First-principles data

Task: estimate the PBEsol result for PbB2SnO6 [R-3].
Answer: static dielectric constant 15.0

Q: What does r2SCAN give for RhSbSe [No. 198]?
A: The static dielectric constant is 24.9.

Task: estimate the PBEsol result for YLi2RbCl6 [No. 148] (under 6 GPa pressure).
Answer: static dielectric constant 6.8

Task: estimate the r2SCAN and PBEsol+U result for MnNd2BaS5 [No. 140].
Answer: static dielectric constant 21.8

Q: What does r2SCAN give for HfCuTlS3 [No. 63]?
A: The static dielectric constant is 35.5.

Q: What does r2SCAN and r2SCAN+rVV10 give for Sn2Sb2Te5 [No. 164]?
A: The static dielectric constant is 432.0.

Task: estimate the PBEsol result for BaGeO3 [R-3] (+1% biaxial strain in the (11-20) plane, other dimensions held).
Answer: static dielectric constant 16.3

Q: What does r2SCAN give for silver tetrachloropalladate (Ag2PdCl4) [No. 64]?
A: The static dielectric constant is 10.6.